orthorhombic Li2MoO2 in Immm / r2SCAN+U / volume of the unit cell (Z = 2): 108.7 Å³
cubic K3VTe4 in I-43m / DFT-LDA / volume of the conventional unit cell (Z = 2): 536.3 Å³
rhombohedral BaCN2 (barium carbodiimide) in R-3m / PET-OMAD-S (machine-learned potential) / volume of the unit cell (hexagonal axes): 240.6 Å³ / number of formula units Z: 3
monoclinic ZrWS4 in Cm / HSE06+D3(BJ) / conventional cell volume (12 atoms): 222.8 Å³